crystal & space group & theory & result \\
\hline
InGa5ScN7 & R3m & PET-MAD-S 1.6 (machine-learned potential) & cell volume V (hexagonal axes, 42 atoms) 519.9 Å³ \\
tetragonal RuIrNiAl$_{3}$ & #99 & r2SCAN-L & cell volume V (6 atoms) 77.68 Å³; volume per atom 12.95 Å³ \\
tetragonal RbCa$_{2}$V$_{3}$O$_{10}$ & #123 & PBE+U & cell volume V (Z = 1) 205.6 Å³ \\
cubic PdAu & #227 & DFT (PBEsol) & cell volume V 503.5 Å³; number of atoms in the cell 32 \\